Simulation summary

formula, symmetry, case, theory, remark, result
BaPt₅, P6/mmm, -, DFT (PBE), "doubtful: the average over energy may be far from the value at the Fermi level itself, and can even change the other way", density of states within about 0.4 eV of the Fermi energy 0.739 states/eV per atom
PtCuS₂, P4/mmm, -, LAK, doubtful, density of states within about 0.4 eV of the Fermi energy 0.520 states/eV per atom
chromium mononitride (CrN), P6₃/mmc, -, DFT (PBE), -, density of states within about 0.4 eV of the Fermi energy 0.599 states/eV per atom
indium (In), R3̄m, -, DFT (PBEsol), -, density of states within about 0.4 eV of the Fermi energy 0.428 states/eV per atom
TaTiCo₄Al₂, P4/mmm, 1:1 superlattice, r2SCAN meta-GGA, -, density of states within about 0.4 eV of the Fermi energy 0.458 states/eV per atom; spin polarization near the Fermi level 30.62 %
Ge₅C, P6̄2m, "As_C, 16.7% As substitution", DFT (PBE), doubtful, density of states within about 0.4 eV of the Fermi energy 0.137 states/eV per atom
Hf₂AuAl₃, R3̄m, "neutral Al_Hf, supercell of 24 atoms", DFT-LDA, -, density of states within about 0.4 eV of the Fermi energy 0.540 states/eV per atom
HfZr₂Ti₂N₅, I4/mmm, -, DFT (PBEsol), -, density of states within about 0.4 eV of the Fermi energy 0.400 states/eV per atom